Calculated properties

## Ac3CdP3Te (space group No. 160)
r2SCANh results
net spin moment: 0.00 μB/atom